Computed values

Q: What does r²SCAN give for TaNb2Mn [P4/mmm]?
A: The 5d-projected local density of states at the Fermi level per eV per tantalum atom is 0.80, the 4d-projected local density of states at the Fermi level per eV per niobium atom is 0.89 and the 3d-projected local density of states at the Fermi level per eV per manganese atom is 0.97.

Q: What does r²SCAN give for monoclinic AuCu2Sr2 [No. 12]?
A: The 4d-projected local density of states at the Fermi level per eV per strontium atom is 0.52, the 3d-projected local density of states at the Fermi level per eV per copper atom is 0.060 and the 5d-projected local density of states at the Fermi level per eV per gold atom is 0.050.

Task: estimate the r²SCAN result for hexagonal InNiZr [No. 189].
Answer: 4d-projected local density of states at the Fermi level per eV per zirconium atom 0.47, 3d-projected local density of states at the Fermi level per eV per nickel atom 0.28, 5s-projected local density of states at the Fermi level per eV per indium atom 0.011 and 5p-projected local density of states at the Fermi level per eV per indium atom 0.11

Task: estimate the r²SCAN result for tetragonal Ga2NiRh [No. 123].
Answer: 3d-projected local density of states at the Fermi level per eV per nickel atom 0.68, 4d-projected local density of states at the Fermi level per eV per rhodium atom 0.62, 4s-projected local density of states at the Fermi level per eV per gallium atom 0.044 and 4p-projected local density of states at the Fermi level per eV per gallium atom 0.22

Q: What does r²SCAN give for orthorhombic GePt6Rh [No. 69]?
A: The 4d-projected local density of states at the Fermi level per eV per rhodium atom is 1.79, the 5d-projected local density of states at the Fermi level per eV per platinum atom is 0.99, the 4s-projected local density of states at the Fermi level per eV per germanium atom is 0.13 and the 4p-projected local density of states at the Fermi level per eV per germanium atom is 0.11.

Task: estimate the r²SCAN result for monoclinic C5Ca4Co2Ni [No. 12].
Answer: 3d-projected local density of states at the Fermi level per eV per calcium atom 0.14, 3d-projected local density of states at the Fermi level per eV per cobalt atom 0.69, 3d-projected local density of states at the Fermi level per eV per nickel atom 0.50 and 2p-projected local density of states at the Fermi level per eV per carbon atom 0.21

Task: estimate the r²SCAN result for AuSc4N3 [P63/mmc].
Answer: 5d-projected local density of states at the Fermi level per eV per gold atom 0.068, 3d-projected local density of states at the Fermi level per eV per scandium atom 0.44 and 2p-projected local density of states at the Fermi level per eV per nitrogen atom 0.050

Task: estimate the r²SCAN result for rhombohedral Cu9Hf2Zr [No. 166].
Answer: 5d-projected local density of states at the Fermi level per eV per hafnium atom 1.57, 4d-projected local density of states at the Fermi level per eV per zirconium atom 1.39 and 3d-projected local density of states at the Fermi level per eV per copper atom 0.19

Q: What does r2SCAN+rVV10 give for orthorhombic NbPdTe5 [No. 62]?
A: The 4d-projected local density of states at the Fermi level per eV per palladium atom is 0.13, the 4d-projected local density of states at the Fermi level per eV per niobium atom is 0.28, the 5s-projected local density of states at the Fermi level per eV per tellurium atom is 0.010 and the 5p-projected local density of states at the Fermi level per eV per tellurium atom is 0.28.

Q: What does r²SCAN give for rhombohedral SiTi5 [No. 155]?
A: The 3d-projected local density of states at the Fermi level per eV per titanium atom is 0.78 and the 3p-projected local density of states at the Fermi level per eV per silicon atom is 0.14.

Task: estimate the r2SCAN+rVV10 result for hexagonal InMoS2 [No. 194].
Answer: 5s-projected local density of states at the Fermi level per eV per indium atom 0.12, 5p-projected local density of states at the Fermi level per eV per indium atom 0.49, 4d-projected local density of states at the Fermi level per eV per molybdenum atom 0.56 and 3p-projected local density of states at the Fermi level per eV per sulfur atom 0.13

Q: What does r2SCAN+rVV10 give for tetragonal Sb2U [No. 129]?
A: The 6d-projected local density of states at the Fermi level per eV per uranium atom is 0.14, the 5f-projected local density of states at the Fermi level per eV per uranium atom is 1.05, the 5s-projected local density of states at the Fermi level per eV per antimony atom is 0.026 and the 5p-projected local density of states at the Fermi level per eV per antimony atom is 0.22.

Q: What does r²SCAN give for tetragonal Co2NiY3 [No. 123]?
A: The 4d-projected local density of states at the Fermi level per eV per yttrium atom is 0.42, the 3d-projected local density of states at the Fermi level per eV per cobalt atom is 0.17 and the 3d-projected local density of states at the Fermi level per eV per nickel atom is 0.24.

Task: estimate the r²SCAN result for tetragonal CuFe2NiPt4 [No. 99].
Answer: 3d-projected local density of states at the Fermi level per eV per iron atom 0.75, 3d-projected local density of states at the Fermi level per eV per nickel atom 1.15, 5d-projected local density of states at the Fermi level per eV per platinum atom 0.36 and 3d-projected local density of states at the Fermi level per eV per copper atom 0.21

Task: estimate the r²SCAN result for rhombohedral Al7Au3Yb [No. 167].
Answer: 5d-projected local density of states at the Fermi level per eV per ytterbium atom 0.48, 4f-projected local density of states at the Fermi level per eV per ytterbium atom 3.45, 5d-projected local density of states at the Fermi level per eV per gold atom 0.044 and 3p-projected local density of states at the Fermi level per eV per aluminum atom 0.23

Q: What does r²SCAN give for Ti4Ru5Ge [P4/mmm]?
A: The 3d-projected local density of states at the Fermi level per eV per titanium atom is 0.19, the 4d-projected local density of states at the Fermi level per eV per ruthenium atom is 0.095, the 4s-projected local density of states at the Fermi level per eV per germanium atom is 0.042 and the 4p-projected local density of states at the Fermi level per eV per germanium atom is 0.042.

Q: What does r²SCAN give for orthorhombic CaP2Pd5 [No. 71]?
A: The 3d-projected local density of states at the Fermi level per eV per calcium atom is 0.35, the 4d-projected local density of states at the Fermi level per eV per palladium atom is 0.49 and the 3p-projected local density of states at the Fermi level per eV per phosphorus atom is 0.74.

Q: What does r2SCAN+rVV10 give for Ca2As [I4/mmm]?
A: The 3d-projected local density of states at the Fermi level per eV per calcium atom is 0.14, the 4s-projected local density of states at the Fermi level per eV per arsenic atom is 0.005 and the 4p-projected local density of states at the Fermi level per eV per arsenic atom is 0.034.

Q: What does r²SCAN give for Ca3PtGa3 [C2/m]?
A: The 3d-projected local density of states at the Fermi level per eV per calcium atom is 0.41, the 5d-projected local density of states at the Fermi level per eV per platinum atom is 0.23, the 4s-projected local density of states at the Fermi level per eV per gallium atom is 0.033 and the 4p-projected local density of states at the Fermi level per eV per gallium atom is 0.81.

Q: What does r²SCAN give for tetragonal HfNb2Ta [No. 123]?
A: The 5d-projected local density of states at the Fermi level per eV per hafnium atom is 1.30, the 5d-projected local density of states at the Fermi level per eV per tantalum atom is 0.95 and the 4d-projected local density of states at the Fermi level per eV per niobium atom is 1.39.

Task: estimate the r²SCAN result for TbAgPb [P63mc].
Answer: 5d-projected local density of states at the Fermi level per eV per terbium atom 0.25, 4d-projected local density of states at the Fermi level per eV per silver atom 0.022, 6s-projected local density of states at the Fermi level per eV per lead atom 0.004 and 6p-projected local density of states at the Fermi level per eV per lead atom 0.076

Q: What does r²SCAN give for tetragonal Ag6AlSb [No. 123]?
A: The 4d-projected local density of states at the Fermi level per eV per silver atom is 0.049, the 3p-projected local density of states at the Fermi level per eV per aluminum atom is 0.50, the 5s-projected local density of states at the Fermi level per eV per antimony atom is 0.049 and the 5p-projected local density of states at the Fermi level per eV per antimony atom is 0.52.

Task: estimate the r²SCAN result for monoclinic FeSc2SiSn [No. 12].
Answer: 3d-projected local density of states at the Fermi level per eV per scandium atom 0.60, 3d-projected local density of states at the Fermi level per eV per iron atom 0.69, 5s-projected local density of states at the Fermi level per eV per tin atom 0.012, 5p-projected local density of states at the Fermi level per eV per tin atom 0.16 and 3p-projected local density of states at the Fermi level per eV per silicon atom 0.12

Q: What does r²SCAN give for B2 InTm?
A: The 5d-projected local density of states at the Fermi level per eV per thulium atom is 0.64, the 5s-projected local density of states at the Fermi level per eV per indium atom is 0.064 and the 5p-projected local density of states at the Fermi level per eV per indium atom is 0.21.

Task: estimate the r²SCAN result for tetragonal Cu2GaGeY [No. 129].
Answer: 4d-projected local density of states at the Fermi level per eV per yttrium atom 0.53, 3d-projected local density of states at the Fermi level per eV per copper atom 0.11, 4s-projected local density of states at the Fermi level per eV per gallium atom 0.034, 4p-projected local density of states at the Fermi level per eV per gallium atom 0.27, 4s-projected local density of states at the Fermi level per eV per germanium atom 0.020 and 4p-projected local density of states at the Fermi level per eV per germanium atom 0.33

Q: What does r²SCAN give for orthorhombic Ca2Ni3 [No. 64]?
A: The 3d-projected local density of states at the Fermi level per eV per calcium atom is 0.14 and the 3d-projected local density of states at the Fermi level per eV per nickel atom is 0.56.

Task: estimate the r²SCAN result for trigonal Al2H2Sr [No. 164].
Answer: 4d-projected local density of states at the Fermi level per eV per strontium atom 0.088, 3p-projected local density of states at the Fermi level per eV per aluminum atom 0.067 and 1s-projected local density of states at the Fermi level per eV per hydrogen atom 0.002

Q: What does r²SCAN give for hexagonal CoIn3Mg3Pd2 [No. 189]?
A: The 3d-projected local density of states at the Fermi level per eV per cobalt atom is 0.83, the 4d-projected local density of states at the Fermi level per eV per palladium atom is 0.097, the 5s-projected local density of states at the Fermi level per eV per indium atom is 0.062 and the 5p-projected local density of states at the Fermi level per eV per indium atom is 0.34.

Task: estimate the r²SCAN result for orthorhombic Hf5Ru6Sb [No. 71].
Answer: 5d-projected local density of states at the Fermi level per eV per hafnium atom 0.23, 4d-projected local density of states at the Fermi level per eV per ruthenium atom 0.59, 5s-projected local density of states at the Fermi level per eV per antimony atom 0.016 and 5p-projected local density of states at the Fermi level per eV per antimony atom 0.17

Task: estimate the r²SCAN result for hexagonal Hf6RuSn2 [No. 189].
Answer: 5d-projected local density of states at the Fermi level per eV per hafnium atom 0.92, 4d-projected local density of states at the Fermi level per eV per ruthenium atom 0.63, 5s-projected local density of states at the Fermi level per eV per tin atom 0.013 and 5p-projected local density of states at the Fermi level per eV per tin atom 0.16

Task: estimate the r²SCAN result for La4AlSi3 [Pmm2].
Answer: 5d-projected local density of states at the Fermi level per eV per lanthanum atom 0.71, 4f-projected local density of states at the Fermi level per eV per lanthanum atom 0.072, 3p-projected local density of states at the Fermi level per eV per aluminum atom 0.35 and 3p-projected local density of states at the Fermi level per eV per silicon atom 0.17

Q: What does r2SCAN+rVV10 give for rhombohedral BiSn3Te4Y8 [No. 166]?
A: The 5p-projected local density of states at the Fermi level per eV per tellurium atom is 0.045.